Task: estimate the r²SCAN+SOC result for CuGeP2 (#122).
Answer: unit cell volume 297.2 Å³ and number of formula units Z 4

Q: What does DFT-PBEsol give for HfTiV2N4 (#10)?
A: The unit cell volume (8 atoms) is 75.39 Å³ and the volume per atom is 9.423 Å³.

Task: estimate the PBE0 result for marcasite-type osmium diantimonide.
Answer: unit cell volume (Z = 2) 127.5 Å³

Task: estimate the rev-vdW-DF2 result for PbTaS2 (#187).
Answer: unit cell volume 87.20 Å³ and number of formula units Z 1

Q: What does MACE-MPA-0 (machine-learned potential) give for Li2PbGeS3Se (#8)?
A: The unit cell volume (16 atoms) is 357.1 Å³.

Q: What does r²SCAN+rVV10 give for Ca2MgCdS4 (#10)?
A: The unit cell volume is 165.8 Å³ and the number of formula units Z is 1.

Task: estimate the PET-MAD-S 1.6 (machine-learned potential) result for Sr3Bi2O8 (#166).
Answer: unit cell volume (hexagonal axes, 39 atoms) 661.7 Å³ and volume per atom 16.97 Å³

Task: estimate the DFT-r2SCAN result for SrPdAu4 (#216).
Answer: unit cell volume 481.2 Å³ and number of formula units Z 4

Task: estimate the DFT-PBEsol result for Sc3Zr (#65).
Answer: unit cell volume (8 atoms) 183.1 Å³

Q: What does DFT-PBEsol give for MgAgInSe2S (#1)?
A: The unit cell volume (6 atoms) is 154.1 Å³.

Q: What does DFT-PBEsol give for ScGa2AlO6 (#146)?
A: The unit cell volume (hexagonal axes, Z = 3) is 297.4 Å³.

Task: estimate the MACE-MPA-0 (machine-learned potential) result for Ge2TiO6 (#139).
Answer: unit cell volume 167.2 Å³, number of atoms in the cell 18 and volume per atom 9.287 Å³

Q: What does DFT-r2SCAN give for Rb2AgCuF6 (#127)?
A: The unit cell volume is 309.6 Å³ and the number of atoms in the cell is 20.

Q: What does MACE-MPA-0 (machine-learned potential) give for Ni2In3 (#164)?
A: The unit cell volume is 91.34 Å³, the number of formula units Z is 1 and the volume per atom is 18.27 Å³.

Task: estimate the DFT-r2SCAN result for CaZn(SeCN)4 (#1).
Answer: unit cell volume 340.8 Å³, number of atoms in the cell 14 and volume per atom 24.34 Å³

Q: What does PET-OMat-S (machine-learned potential) give for LiEuBi (#194)?
A: The unit cell volume (Z = 2) is 168.9 Å³.

Q: What does DFT-PBE give for Ru2FeSi (Fm-3m) (remark: doubtful)?
A: The unit cell volume (16 atoms) is 205.6 Å³.

Task: estimate the DFT-PBEsol result for Mn2AgSnS4 (#82).
Answer: unit cell volume (16 atoms) 348.1 Å³

Q: What does DFT-r2SCAN give for Ti2SnAs (#187)?
A: The unit cell volume (4 atoms) is 78.60 Å³.

Task: estimate the rVV10 result for ordered Cd0.5Mg0.5S (#187).
Answer: unit cell volume (8 atoms) 215.6 Å³

Task: estimate the DFT-r2SCAN result for anosovite-type tritantalum pentanitride.
Answer: unit cell volume 409.0 Å³ and number of formula units Z 4

Q: What does DFT-PBEsol give for iron platinum (#166)?
A: The unit cell volume (hexagonal axes) is 80.98 Å³ and the number of atoms in the cell is 6.

Q: What does DFT-r2SCAN give for Nd2CrO4 (#139)?
A: The unit cell volume is 195.2 Å³ and the number of atoms in the cell is 14.

Task: estimate the DFT-r2SCAN result for LaNi3Ag2 (#65).
Answer: unit cell volume (12 atoms) 200.7 Å³

Q: What does OFR2 give for MgY2O4 (#227)?
A: The unit cell volume is 789.4 Å³ and the number of atoms in the cell is 56.

Q: What does PET-MAD-S 1.6 (machine-learned potential) give for W4BSe (I-4m2)?
A: The unit cell volume is 181.9 Å³ and the number of atoms in the cell is 12.

Q: What does DFT-PBEsol give for Ba3GeO (#221)?
A: The unit cell volume (Z = 1) is 149.3 Å³.

Task: estimate the DFT-PBE result for Hf2CuBr (#129).
Answer: unit cell volume (Z = 2) 172.3 Å³ and volume per atom 21.54 Å³

Task: estimate the DFT-r2SCAN result for RbTaTe3 (#20).
Answer: unit cell volume (Z = 4) 709.4 Å³

Q: What does DFT-HSE06 give for NaZnAs (#187)?
A: The unit cell volume (3 atoms) is 69.24 Å³.

Q: What does r²SCAN+U+rVV10 give for CdVI4 (#12)?
A: The unit cell volume is 412.1 Å³ and the number of formula units Z is 2.

Task: estimate the DFT-r2SCAN result for AlGa5P6 (#8).
Answer: unit cell volume 487.4 Å³ and number of formula units Z 2